Simulation summary

Task: estimate the PET-OMat-S (machine-learned potential) result for rhombohedral Sn2InCuO6 (R3, rhombohedral).
Answer: conventional cell volume (hexagonal axes, 30 atoms) 387.1 Å³

Q: What does N12 give for BeCd3S4 (I-42m)?
A: The cell volume (Z = 2) is 342.1 Å³.

Q: What does r2SCAN give for tetragonal MgBa2Te2I2 (I4/mmm, tetragonal)?
A: The unit-cell volume (Z = 2) is 564.9 Å³ and the volume per atom is 40.35 Å³.

Task: estimate the r2SCAN result for CaSi2 (I41/amd).
Answer: unit-cell volume 245.4 Å³ and number of atoms in the cell 12

Q: What does rev-vdW-DF2 give for tetragonal Ag2AuS2 (I4/mmm, tetragonal)?
A: The cell volume V is 204.2 Å³, the number of formula units Z is 2 and the volume per atom is 20.42 Å³.

Task: estimate the r2SCAN result for monoclinic ZnCd4Se3STe (C2, monoclinic).
Answer: cell volume 559.7 Å³ and number of formula units Z 2

Q: What does PBEsol give for monoclinic Al6Cu4NiRu (P2/m, monoclinic)?
A: The conventional cell volume (12 atoms) is 162.3 Å³ and the volume per atom is 13.52 Å³.

Task: estimate the r2SCAN+rVV10 result for monoclinic C15H17O4P (P21, monoclinic).
Answer: volume of the unit cell 684.5 Å³ and number of formula units Z 2

Q: What does r2SCAN give for hexagonal Rh2Nb2B3 (P63/mmc, hexagonal)?
A: The volume of the conventional unit cell is 161.0 Å³ and the number of formula units Z is 2.

Task: estimate the PBEsol result for trigonal RaRbF6 (P3, trigonal).
Answer: conventional cell volume 419.7 Å³ and number of atoms in the cell 24

Q: What does r2SCAN give for HfCoRuGa (F-43m)?
A: The unit-cell volume is 228.0 Å³ and the number of atoms in the cell is 16.

Q: What does r2SCAN+rVV10 give for hexagonal MgCN2 (P63/mmc, hexagonal)?
A: The unit cell volume is 86.00 Å³ and the number of formula units Z is 2.